Calculated properties

crystal	space group	theory	result
AgBiO2	Aem2	optB86b-vdW	unit cell volume 265.1 Å³; number of formula units Z 4; volume per atom 16.57 Å³
URh2Ga2	Fmmm	HSE	unit cell volume 358.2 Å³; number of atoms in the cell 20
Zr$_4$VO$_3$N$_2$	No. 166	GGA-PBEsol	unit cell volume (hexagonal axes) 337.6 Å³; number of atoms in the cell 30
ordered In$_{0.5}$Al$_{0.5}$Se$_{0.25}$S$_{0.75}$	No. 8	SevenNet-0 (machine-learned potential)	unit cell volume (16 atoms) 456.2 Å³
U$_3$Ni$_4$Ge$_4$	No. 71	r²SCAN	unit cell volume 385.9 Å³; number of formula units Z 2
Sn$_7$Ge$_{15}$IrO$_{44}$(PO$_4$)	No. 1	r2SCANh	unit cell volume 933.8 Å³; number of atoms in the cell 72
Sc$_2$Ir$_5$InSi$_2$	No. 127	r²SCAN	unit cell volume 314.4 Å³; number of atoms in the cell 20
Sc$_5$Pt$_4$Hg	No. 123	r²SCAN	unit cell volume 184.4 Å³; number of formula units Z 1
CuPt-ordered In$_{0.5}$Ga$_{0.5}$As	No. 160	PET-OMAD-S (machine-learned potential)	unit cell volume (hexagonal axes, 12 atoms) 306.2 Å³
Cd4SSeTe2	Cm	vdW-DF3-opt2	unit cell volume (16 atoms) 497.9 Å³
Sr$_2$Ge (distrontium germanide)	No. 225	GGA-PBEsol	unit cell volume 435.1 Å³; number of formula units Z 4
orthorhombic MgGeN2	Pna21	GGA-PBEsol	unit cell volume (Z = 4) 191.2 Å³
ScPb$_2$NbO$_6$	No. 38	GGA-PBEsol	unit cell volume (Z = 2) 274.4 Å³; volume per atom 13.72 Å³
BiSbSeTe$_2$	No. 10	r2SCAN+D3(BJ)	unit cell volume 319.8 Å³; number of atoms in the cell 10
MoSbBi	No. 12	r2SCAN+rVV10	unit cell volume 303.4 Å³; number of atoms in the cell 12
Mo3Pb	Pm-3n	r²SCAN	unit cell volume 137.1 Å³; number of atoms in the cell 8; volume per atom 17.14 Å³
CaAuAs	No. 36	BEEF-vdW	unit cell volume 283.0 Å³; number of formula units Z 4
Ca$_3$Fe$_4$V$_6$O$_{24}$	No. 2	r²SCAN	unit cell volume (Z = 1) 493.2 Å³
Hg$_7$Cd$_8$TaTe$_8$Se$_8$	No. 1	r2SCAN+rVV10	unit cell volume 1014 Å³; number of formula units Z 1
Sc$_2$NiB$_2$	No. 71	r²SCAN	unit cell volume (Z = 2) 121.7 Å³
ordered Ag$_2$TiSTe$_{1.5}$Se$_{0.5}$	No. 1	HSE	unit cell volume 329.2 Å³; number of atoms in the cell 12
Ca$_2$Rh	No. 140	PET-OMat-S (machine-learned potential)	unit cell volume 313.3 Å³; number of atoms in the cell 12
AgIn$_2$SbTe$_2$	No. 119	r2SCAN+rVV10	unit cell volume 406.6 Å³; number of formula units Z 2; volume per atom 33.88 Å³
Sn$_4$PbSe$_5$S	No. 12	PET-MAD-S 1.6 (machine-learned potential)	unit cell volume (Z = 2) 610.3 Å³
KAsTe$_2$	No. 160	PBEsol+D3(BJ)	unit cell volume (hexagonal axes, 12 atoms) 364.0 Å³
La$_2$BAlO$_6$	No. 123	GGA-PBEsol	unit cell volume (Z = 1) 99.98 Å³; volume per atom 9.998 Å³
Cd5HgTe6	C2/m	GGA-PBE	unit cell volume 725.3 Å³; number of formula units Z 2; volume per atom 30.22 Å³
Ba$_2$UPbO$_6$	No. 225	PBEsol+U	unit cell volume (Z = 4) 708.1 Å³
In$_5$N$_2$P$_2$As	No. 160	r²SCAN	unit cell volume (hexagonal axes, 30 atoms) 656.2 Å³
InScN$_2$	No. 156	GGA-PBEsol	unit cell volume 59.12 Å³; number of formula units Z 1
Fe2Zn3	I4/mmm	r²SCAN	unit cell volume (Z = 2) 130.6 Å³
HfZrW$_3$Ti$_3$Si$_8$	No. 25	GGA-PBE	unit cell volume 251.5 Å³; number of atoms in the cell 16